{"compound": "CuMnInSe3", "space_group": "Cm", "method": "r2SCAN+rVV10", "theoretical Kane parameter E_p for the transition across the lowest direct bandgap [eV]": 0.95}
{"compound": "CuSbTeSe", "space_group": "Pnma", "method": "r2SCAN", "theoretical Kane parameter E_p for the transition across the lowest direct bandgap [eV]": 0.66}